Computed values

Formula	Space group	Functional	Remark	Result
Ba$_3$Sc$_2$S$_6$	No. 139	r2SCAN+SOC	-	intrinsic charge-carrier density (n$_i$, 900 K) 2.3e+16 per cm³
galena (PbS)	Fm-3m	r2SCAN+SOC	The undoped crystal's own electrons and holes change the coefficient by 10 μV/K or more up to 10¹⁸ per cm³ at 300 K, up to 10¹⁹ at 600 K and up to 10¹⁹ at 900 K, and the second set's often at heavier doping and lower temperature too. Those values hang on the gap, and on giving electrons and holes the same relaxation time. r2SCAN usually makes a gap too narrow. HSE06 gives these bands a gap of 0.29 eV	intrinsic charge-carrier density (n$_i$, 300 K) 1.5e+17 per cm³; intrinsic charge-carrier density (n$_i$, 600 K) 2.3e+18 per cm³; intrinsic charge-carrier density (n$_i$, 900 K) 8.7e+18 per cm³
Mg$_2$ZnN$_2$	No. 139	r2SCAN+SOC	The undoped crystal's own electrons and holes change the coefficient by 10 μV/K or more up to 10¹⁸ per cm³ at 600 K and up to 10¹⁹ at 900 K, and the second set's often at heavier doping and lower temperature too. Those values, of which some even have their sign reversed, hang on the gap, and on giving electrons and holes the same relaxation time. r2SCAN usually makes a gap too narrow. HSE06 gives these bands a gap of 1.33 eV	intrinsic charge-carrier density (n$_i$, 600 K) 2.1e+17 per cm³; intrinsic charge-carrier density (n$_i$, 900 K) 4.1e+18 per cm³
Ga$_3$AsTe$_2$Se	No. 8	HSE06+SOC	-	intrinsic charge-carrier density (n$_i$, 900 K) 1.2e+16 per cm³